First-principles data

formula; space group; functional; largest atomic moment [μB]; magnetisation [T]; lead of parallel spins over the best other order [meV per magnetic atom]
PbMnF6; R-3m; r2SCAN+U; 2.49; 0.00; -1.2